When RuO2 (P42/mnm) is measured, the formation enthalpy is -305 kJ/mol, or -1.054 eV/atom. Calculations on pyrite-type RuO2 with r2SCAN+D3 yield a formation energy of -1.14 eV/atom.